Simulation summary

crystal; symmetry; system; functional; computed band gap Eg [eV]; lab value
Ag₂HgC₂N₂Br₂; P4mm; -; r2SCAN+rVV10; 1.77; -
Ag₃TeI; Pc; -; HSE06; 1.79; -
Cu2InAlO4; P-3m1; -1.5% uniaxial strain along [0001], other dimensions held; PBE+D3(BJ); 0.70; -
GeSi3O8; C2; -2.4% uniaxial strain along [100], other dimensions held; HSE06@PBE; 6.57; -
Rb3Au3As2; R-3m; -; r2SCAN+rVV10; 1.39; -
Zr₂Te₄O₁₁Cl₂; P1̄; -; r2SCAN+rVV10; 3.43; -
AlLaSi; P6̄m2; -; r2SCAN; 0.00; -
Mg₂LiO₂; R3̄m; -; r2SCAN+rVV10; 0.00; -
Be₂PtCo; I4/mmm; -; r2SCAN; 0.00; -
WIn₃; Fm3̄m; -; LDA; 0.00; -
K2Pt3; P63/mmc; -; r2SCAN+rVV10; 0.00; -
ZnMnBa₂Sb₂F₂; P4̄m2; -; HSE06; 1.44; -
rhombohedral sodium metaniobate; R3c; -; HSE06; 4.30; NaNbO3 (Pbcm): band gap = 3.28 eV (approximate)
T′-lanthanum copper oxide; I4/mmm; -; HSE06; 2.23; -
ditellurium iodide (Te₂I); P4/mmm; -; r2SCAN+rVV10; 0.00; Te2I (phase not stated): band gap = 0.69 eV (single crystal, thermal gap from conductivity, electrical conductivity vs temperature)
AlI2Br; Cmc21; -; HSE06; 4.10; -
germanous oxide (GeO); P4/nmm; nanosheet, 5 layers thick; rev-vdW-DF2; 1.20; -
LuBrF₂; Cmcm; -; HSE06+D3; 6.04; -
TlMgY; P6̄2m; -; r2SCAN; 0.00; -
rutile osmium(IV) oxide; -; 10 GPa; r2SCAN; 0.00; -
ordered InTe₀.₅Se₀.₅; P6̄m2; -; r2SCAN+rVV10; 0.40; -
2H-SnS2; P-3m1; at 0.5 GPa; r2SCAN+D3(BJ); 1.71; SnS2 (P-3m1): band gap = 2.1 eV (n-type)
PbTaSi2C2Ge2; P2; -; SCAN; 0.00; -
sphalerite zinc monoselenide; -; 2 GPa; B3PW91; 2.69; ZnSe (cubic, F-43m) at ambient pressure: band gap = 2.6 eV